monoclinic C2H4N4 (Cc, monoclinic) was studied in r2SCAN+rVV10, where its effective mass of holes at an angle of 7° to [101] equals 7.4 m0, its effective hole mass parallel to b equals 22 m0 and its effective mass of holes at an angle of 19° to [10−1] equals 39 m0.

tetragonal ordered In0.375Ga0.625 (P4/mmm, tetragonal) was studied in r2SCAN, where its volume equals 21.1 Å³ per atom.